Calculated properties

Zn (0001) on a Li-terminated γ-LiAlO2-type LiAlO$_{2}$ (101) substrate by r2SCAN+rVV10 → spacing 1.95 Å